At the DFT (r2SCAN) level, Cu$_2$ZnGeTe$_4$ (I$\bar{4}$) (pressure: 6 GPa) shows a volumetric strain of -8.547 %.